Calculated properties

At the derived from G0W0 from HSE06 level, AgZn$_{2}$AlS$_{4}$ in I-42m shows a G0W0 correction to the HSE06 band gap of 0.56 eV.